Simulation summary

Compound & Space group & Functional & Remark & Result \\
\hline
In2H3P3O9 & P6_3/m & r²SCAN & - & H NQCC (absolute value) 0.122 MHz; highest H NQR frequency 0.092 MHz; phosphorus electric field gradient (Vzz) -2.64 ×10²¹ V/m²; asymmetry parameter of the electric field gradient at P 0.69 \\
ilmenite-type MnNaCl3 & - & SevenNet-l3i5 (machine-learned potential) & without LO-TO splitting & maximum zone-center phonon frequency (no LO-TO splitting) 237 cm^-1 \\